Simulation summary

Al5Ti4Sc (P4/mmm), constrained to the ScTi4In5 lattice by PBEsol (remark: doubtful) => density of states N(E) averaged over approximately EF ± 0.2 eV 1.006 states/eV per atom, highest spin magnetic moment among all atomic sites 0.297 μ_B
Co2CrGe (P4/mmm), under biaxial strain of +0.8% in the (110) plane by PBEsol => density of states N(E) averaged over approximately EF ± 0.2 eV 0.512 states/eV per atom, Fermi velocity averaged over the Fermi surface 2.349 10⁵ m/s, electron spin polarization in an energy window around EF 89.50 %, highest spin magnetic moment among all atomic sites 1.959 μ_B, energy relative to the unstrained structure 1.112 meV per atom, mean in-plane stress (negative in compression) 2.113 GPa